Q: What does r2SCAN+rVV10 give for stannous oxalate (C2/c, No. 15)?
A: The average Sn vibrational frequency ωav is 113 cm⁻¹, the average C vibrational frequency ωav is 965 cm⁻¹ and the average O vibrational frequency ωav is 505 cm⁻¹.

Q: What does r2SCAN with HSE06 band edges give for a native Ba interstitial (Ba_{i}) in Sn3Ba4O10 (I4/mmm, No. 139) (remark: further charges may be stable)?
A: The trap level Et − Ev (+2/+1) is 3.06 eV, the trap depth Ec − Et (+2/+1) is 0.06 eV, the trap level Et − Ev (+1/0) is 3.11 eV and the donor ionization energy (+1/0) is 0.01 eV.

Q: What does r2SCAN meta-GGA give for In4PdCa (Pmma, No. 51)?
A: The plasma energy ħω_p is 4.36 eV, the √⟨v_F²⟩ is 7.18 ×10⁵ m/s, the resistivity–mean free path product (ρλ) is 20.0 ×10⁻¹⁶ Ω m², the minimum plasma energy ħω_p is 3.84 eV, the plasma frequency along the direction where it is highest is 4.77 eV and the ρλ product along the best axis is 18.0 ×10⁻¹⁶ Ω m².

Task: estimate the r2SCAN meta-GGA result for Y3Au2Cd3 (P-62m).
Answer: free-carrier plasma energy without interband screening 4.59 eV, lowest bare plasma energy over all polarisations 4.16 eV, lowest plasmon excitation energy 11.70 eV, plasmonic quality factor −ε1/ε2 at 633 nm 0.63, total solar absorptance of an opaque surface 37 % and luminous transmittance T_lum for a 10 nm thin film 36 %

Task: estimate the r2SCAN+rVV10 with HSE06 band edges result for a PdS2/MoSe2 van der Waals heterostructure (remark: this method failed a lab check: barrier for holes).
Answer: valence band lineup (MoSe2 measured from PdS2) 0.598 eV

Q: What does r2SCAN meta-GGA give for Sc2CSb (R-3m, No. 166)?
A: The D(EF) is 0.27 per eV per atom.

Q: What does the study of a defect in DD-RSH-CAM (with r2SCAN+rVV10's lattice and size correction) give for a missing N atom (v_{N}) in SnGa2ZnN4 (Pc, No. 7)?
A: The DD-RSH-CAM energy separation between the deepest anion vacancy level and the nearer band edge is 0.53 eV.

Q: What does HSE06 hybrid DFT give for Cu4Ti3Ge4 (Immm, No. 71)?
A: The maximum absolute local magnetic moment on Ti (atomic-sphere integration) is 0.54 Bohr magnetons.

Q: What does r2SCAN+U give for CeNa2KBr6 (R3, No. 146)?
A: The volume per atom is 34 Å^3/atom.

Q: What does r2SCAN meta-GGA give for SrPdSn2 (Cmcm)?
A: The interband contribution to ε2 at 0.5 eV is 43, the interband contribution to ε2 at 0.75 eV is 23, the interband contribution to ε2 at 1 eV is 19, the interband contribution to ε2 at 1.25 eV is 14, the interband contribution to ε2 at 1.5 eV is 12 and the interband contribution to ε2 at 2 eV is 14.

Q: What does r2SCAN with HSE06 band edges give for a Li dopant on a Mg site (Li_{Mg}) in HT-clinoenstatite magnesium metasilicate (4e Wyckoff site, (x, y, z) = (0, 0.74, 0.25)) (remark: further charges may be stable)?
A: The acceptor ionization energy (0/−1) is 1.98 eV and the trap depth Ec − Et (0/−1) is 4.60 eV.

Q: What does r2SCAN+rVV10 give for SrBiBS4 (C2/m) (remark: has imaginary modes; without LO-TO splitting)?
A: The highest-frequency Γ mode without LO–TO splitting is 906 cm⁻¹.

Q: What does r2SCAN+rVV10 give for KHIF (Cm, No. 8)?
A: The ΔE_hull is 11 meV/atom, the atomization energy per atom is 3.08 eV per atom, the theoretical density is 3.25 g/cm3 and the SOC-corrected formation energy is -1.677 eV per atom.

Task: estimate the r2SCAN meta-GGA result for Y2Ge (I4/mcm).
Answer: theoretical density 5.30 g/cm3, energy relative to the most stable decomposition products 130 meV/atom, atomization energy per atom 4.73 eV per atom and total DOS at the Fermi energy 0.59 per eV per atom

Task: estimate the r2SCAN meta-GGA result for tricalcium tellurate (R-3, No. 148).
Answer: constant-volume specific heat capacity at 298 K 0.558 J/(g K)

Task: estimate the DFT (PBEsol) result for Ag2PdBa (R-3m, No. 166).
Answer: wavenumber of the lowest-lying optical phonon at the Brillouin zone centre (negative if imaginary) 45.80 cm⁻¹